Computed values

HSE06 hybrid DFT gives Mg4SeSTe2 in P1 a unit cell volume (16 atoms) of 458.8 Å³.
HSEsol gives Cd2SnGeAs4 in I-42m a cell volume of 415.6 Å³ and a number of formula units Z of 2.
DFT (PBE) predicts that ZnSiSb2 in #122 has a unit-cell volume of 454.2 Å³ and a number of atoms in the cell of 16.
r2SCAN+D3 predicts that Hf17Te18 (hafnium telluride) in #99 has a conventional cell volume (35 atoms) of 892.5 Å³.
PET-MAD (a learned potential that was trained on r2SCAN), at its own relaxed structure and not DFT's predicts that MnP-type PtSi has a cell volume of 121.3 Å³, a number of atoms in the cell of 8 and a volume per atom of 15.16 Å³.
PET-OMat-S (machine-learned potential) gives Cs3KMoWO8 in P3m1 a unit cell volume of 326.6 Å³ and a number of formula units Z of 1.
DFT (PBE) predicts that Er2Mn6As5 in I4/mmm has a volume of the conventional unit cell of 422.8 Å³, a number of formula units Z of 2 and a volume per atom of 16.26 Å³.
r2SCAN meta-GGA gives W3NbO8 (tungsten niobium oxide) in #10 a unit cell volume of 134.3 Å³, a number of formula units Z of 1 and a volume per atom of 11.19 Å³.
DFT (PBEsol) predicts that PbTi2HfO6 (lead titanium hafnium oxide) in #123 has a unit cell volume (Z = 1) of 113.6 Å³.
r2SCAN+D3(BJ) predicts that Hf4Se7Te in #156 has a unit cell volume of 310.5 Å³ and a number of formula units Z of 1.
HISS gives GeSi3 in Pmm2 a unit cell volume of 163.8 Å³ and a number of formula units Z of 2.
r2SCAN meta-GGA predicts that BaPd3H6 (barium palladium hydride) in #191 has a unit cell volume of 132.7 Å³, a number of atoms in the cell of 10 and a volume per atom of 13.27 Å³.